Computed values

PBEsol predicts that tetragonal Ta2Ti3Sb (space group P4/mmm) has a mean atomic volume of 17 Å³ per atom.
HSE06 gives Y2ZrMoO8 (space group P4/nbm) a mean atomic volume of 12 Å³ per atom.
PBE predicts that rock-salt CaSe (space group Fm-3m) (at 4 GPa) has a mean atomic volume of 25 Å³ per atom.
PET-MAD-S 1.6 (machine-learned potential) gives tetragonal AlGa2As3 (space group I-4m2) (+0.75% [100] uniaxial strain) a mean atomic volume of 23 Å³ per atom.
r2SCAN predicts that cubic SnPtCaLi (space group F-43m) has a mean atomic volume of 19 Å³ per atom.
r²SCAN+U+rVV10 gives triclinic V2CuNa2F14 (space group P-1) a mean atomic volume of 13 Å³ per atom.
r2SCAN gives tetragonal InPt2Ti2 (space group P4_2/mnm) a mean atomic volume of 17 Å³ per atom.
r²SCAN+rVV10 gives monoclinic ZnC2N4H2 (space group P2_1/c) a mean atomic volume of 10 Å³ per atom.
r²SCAN+rVV10 predicts that orthorhombic TiNa4O4 (space group Cmcm) has a mean atomic volume of 14 Å³ per atom.
r2SCAN predicts that Hf2TiSi5As (space group Pmmn) has a mean atomic volume of 16 Å³ per atom.
PET-OMAD-S (machine-learned potential) gives trigonal PdK2C2 (space group P-3m1) (+1% [0001] uniaxial strain) a mean atomic volume of 24 Å³ per atom.
r2SCAN predicts that rhombohedral SrGeF6 (space group R-3) has a mean atomic volume of 12 Å³ per atom.